formula, symmetry, theory, excess of the least direct gap over the band gap by HSE06 with spin-orbit coupling [eV], narrowing of HSE06's band gap by spin-orbit coupling [eV]
SrBi2Se4, R-3m, HSE06 with spin-orbit coupling, 0.00, 0.69